With r²SCAN+U, we obtain for triclinic NiV(BO3)2 (space group P-1, no. 2) (at 600 K) a phonon frequency below which 50% of the heat is carried for a grain size of 100 nm of 140 cm⁻¹ and a phonon frequency below which 90% of the heat is carried for a grain size of 100 nm of 337 cm⁻¹.
Calculations on Ba3SrS4 (space group Cmmm) (at 300 K) with r²SCAN+rVV10 yield a phonon frequency below which 50% of the heat is carried for a grain size of 100 nm of 59 cm⁻¹ and a phonon frequency below which 90% of the heat is carried for a grain size of 100 nm of 123 cm⁻¹.
Calculations on PtGeS (space group Pca21) (at 300 K) with r²SCAN yield a phonon frequency below which 50% of the heat is carried for a grain size of 100 nm of 81 cm⁻¹ and a phonon frequency below which 90% of the heat is carried for a grain size of 100 nm of 131 cm⁻¹.
Calculations on rhombohedral SrAl2Sb2O7 (space group R32, no. 155) (at 600 K) with r²SCAN yield a phonon frequency below which 50% of the heat is carried for a grain size of 100 nm of 58 cm⁻¹ and a phonon frequency below which 90% of the heat is carried for a grain size of 100 nm of 229 cm⁻¹.
With r²SCAN+U, we obtain for tetragonal CoGaCrO4 (space group P4_122, no. 91) (at 600 K) a phonon frequency below which 50% of the heat is carried for a grain size of 100 nm of 90 cm⁻¹ and a phonon frequency below which 90% of the heat is carried for a grain size of 100 nm of 187 cm⁻¹.
With r²SCAN, we obtain for orthorhombic BaTb2ZnO5 (space group Pnma, no. 62) (at 600 K) a phonon frequency below which 50% of the heat is carried for a grain size of 100 nm of 56 cm⁻¹ and a phonon frequency below which 90% of the heat is carried for a grain size of 100 nm of 234 cm⁻¹.
Calculations on rhombohedral LaCrO3 (space group R-3c, no. 167) (at 300 K) with r²SCAN+U yield a phonon frequency below which 50% of the heat is carried for a grain size of 100 nm of 148 cm⁻¹ and a phonon frequency below which 90% of the heat is carried for a grain size of 100 nm of 373 cm⁻¹.
With r²SCAN, we obtain for monoclinic Ho(SeO3)F (space group P2_1/c, no. 14) (at 300 K) a phonon frequency below which 50% of the heat is carried for a grain size of 100 nm of 58 cm⁻¹ and a phonon frequency below which 90% of the heat is carried for a grain size of 100 nm of 203 cm⁻¹.
With r²SCAN+rVV10, we obtain for ZrS2 (space group P63mc) (at 300 K) a phonon frequency below which 50% of the heat is carried for a grain size of 100 nm of 87 cm⁻¹ and a phonon frequency below which 90% of the heat is carried for a grain size of 100 nm of 167 cm⁻¹.
With r²SCAN, we obtain for rhombohedral CuZnF6 (space group R-3, no. 148) (at 300 K) a phonon frequency below which 50% of the heat is carried for a grain size of 100 nm of 73 cm⁻¹ and a phonon frequency below which 90% of the heat is carried for a grain size of 100 nm of 230 cm⁻¹.
Calculations on cubic Y3Au3Bi4 (space group I-43d, no. 220) (at 300 K) with r²SCAN+rVV10 yield a phonon frequency below which 50% of the heat is carried for a grain size of 100 nm of 28 cm⁻¹ and a phonon frequency below which 90% of the heat is carried for a grain size of 100 nm of 77 cm⁻¹.
With r²SCAN+U, we obtain for V2O3 (space group P-1) (at 300 K) a phonon frequency below which 50% of the heat is carried for a grain size of 100 nm of 133 cm⁻¹ and a phonon frequency below which 90% of the heat is carried for a grain size of 100 nm of 300 cm⁻¹.